First-principles data

r2SCAN+rVV10 gives cubic ZnS(100) deposited on Sr<sub>2</sub>Ge(001) a work of separation of 1.48 J/m², a shortest distance across of 2.36 Å and an interface dipole of 1.82 eV.

r2SCAN+rVV10 predicts that Hf<sub>2</sub>Si(101) deposited on AlSb(110) (remark: this method failed a lab check: work of separation) has a work of separation of 1.94 J/m².

r2SCAN+rVV10 gives I-42d CuGaS2(101) on P31c Si3N4(10-10) a work of separation of 1.40 J/m², a shortest distance across of 1.89 Å and an interface dipole of -0.407 eV.

r2SCAN+rVV10 gives I222 Ag2BaSnSe4(100) on Cmcm AgCuS(110) a work of separation of 0.753 J/m², a shortest distance across of 2.39 Å and an interface dipole of -0.320 eV.

r2SCAN+rVV10 gives Im-3m Cr(100) on Fm-3m SrS(100) (remark: this method failed a lab check: work of separation) a work of separation of 0.629 J/m².

r2SCAN+rVV10 gives P63/mmc ZrNi3(10-11) on Pmmn Ag3Sn(100) a work of separation of 3.21 J/m², a shortest distance across of 2.48 Å and a contact potential of 0.14 eV.

r2SCAN+rVV10 predicts that the Mo(110)/Ta-ended TaN(0001) (ε-TaN structure) interface has a work of separation of 5.88 J/m², a work of adhesion (at most twice the metal's surface energy) of 5.88 J/m², a contact angle of 41.9 degrees and a spacing of 2.24 Å.

r2SCAN+rVV10 gives Ti<sub>5</sub>Se<sub>4</sub>(110) deposited on Bi(0001) a work of separation of 0.550 J/m², a shortest distance across of 3.06 Å and a contact potential of -0.577 eV.

r2SCAN+rVV10 predicts that the Ir(111)/C-ended WC(0001) (tungsten carbide type) interface (remark: this method failed its lab check) has a work of separation of 5.67 J/m², a work of adhesion (at most twice the metal's surface energy) of 5.67 J/m² and a contact angle of 18 degrees.

r2SCAN+rVV10 predicts that Fm-3m Ag(100) on Ia-3 Dy2O3(110) (remark: this method failed a lab check: work of separation) has a work of separation of 0.905 J/m².

r2SCAN+rVV10 predicts that YTaO<sub>4</sub>(010) deposited on InS(100) has a work of separation of 0.302 J/m², a shortest distance across of 2.18 Å and an interface dipole of -1.64 eV.

r2SCAN+rVV10 gives AgLaOS(001) deposited on Ta<sub>3</sub>N<sub>5</sub>(001) a work of separation of 1.67 J/m², a shortest distance across of 2.18 Å and an interface dipole of -0.802 eV.

r2SCAN+rVV10 predicts that TiS<sub>2</sub>(0001) deposited on Ba<sub>2</sub>CaWO<sub>6</sub>(101) has a work of separation of 0.59 J/m², a shortest distance across of 2.88 Å and an interface dipole of 2.49 eV.

r2SCAN+rVV10 predicts that ThSe(100) deposited on Mg<sub>2</sub>PN<sub>3</sub>(100) (remark: this method failed a lab check: work of separation) has a work of separation of 0.74 J/m².

r2SCAN+rVV10 predicts that Li<sub>2</sub>S(111) deposited on CeO<sub>2</sub>(111) has a work of separation of 1.29 J/m², a shortest distance across of 1.84 Å and an interface dipole of -1.06 eV.

r2SCAN+rVV10 predicts that Ta<sub>4</sub>AlC<sub>3</sub>(0001) deposited on RbAgO(110) (remark: this method failed a lab check: work of separation) has a work of separation of 2.91 J/m².

r2SCAN+rVV10 predicts that Im-3m Fe(110) on Ia-3 La2O3(110) (remark: this method failed a lab check: work of separation) has a work of separation of 1.25 J/m².

r2SCAN+rVV10 predicts that PbSe(110) deposited on rhombohedral GeTe(11-20) has a work of separation of 0.940 J/m² and a shortest distance across of 2.63 Å.

r2SCAN+rVV10 gives CaO<sub>2</sub>H<sub>2</sub>(0001) deposited on Zn<sub>2</sub>SnO<sub>4</sub>(101) [spinel (111)] a work of separation of 1.00 J/m², a shortest distance across of 1.68 Å and an interface dipole of -3.01 eV.

r2SCAN+rVV10 gives HfSiO<sub>4</sub>(101) deposited on CaBr<sub>2</sub>(010) a work of separation of 1.28 J/m², a shortest distance across of 2.33 Å and an interface dipole of -1.87 eV.

r2SCAN+rVV10 predicts that ScPt(111) deposited on YPt<sub>2</sub>(111) has a work of separation of 2.88 J/m², a shortest distance across of 2.55 Å and a contact potential of 0.554 eV.

r2SCAN+rVV10 gives the Hf(0001)/LiCl(001) (rock salt type) interface (remark: this method failed a lab check: a work of adhesion's change between two substrates) a work of separation of 0.44 J/m², a work of adhesion (at most twice the metal's surface energy) of 0.44 J/m² and a contact angle of 143 degrees.

r2SCAN+rVV10 predicts that TaNi<sub>2</sub>(112) deposited on TiC(100), fit 2 has a work of separation of 4.59 J/m², a shortest distance across of 1.88 Å and a contact potential of -0.792 eV.

r2SCAN+rVV10 gives LuTaO<sub>4</sub>(11-1) deposited on InNbO<sub>4</sub>(11-1) a work of separation of 2.53 J/m², a shortest distance across of 1.97 Å and an interface dipole of 0.04 eV.